First-principles data

With DFT (r2SCAN), we obtain for Zn2GeS4 [I-42m] a bulk modulus of 48 GPa.